Simulation summary

- GePtSe (Pca21): rev-vdW-DF2 total magnetic moment 0.00 μB per formula unit
- AsBi2NbO8 (I-4): r2SCAN+rVV10 total magnetic moment 0.00 μB per formula unit
- Na3O4Pt (P2/c): r2SCANh total magnetic moment 0.00 μB per formula unit
- AlBa4Sn3 (Pmm2): r²SCAN total magnetic moment 0.58 μB per formula unit
- Cs2Fe2K4O5 (C2/m): GGA-PBE total magnetic moment 0.00 μB per formula unit
- F5IOs (C2/m): r²SCAN total magnetic moment 0.00 μB per formula unit
- Ag2GeSTe2 (Cmc21): HSE06+D3 total magnetic moment 0.00 μB per formula unit
- RbTlEr4Ta2W4O24 (P-1): PBE0 (remark: 4f moments left out) total magnetic moment 0.00 μB per formula unit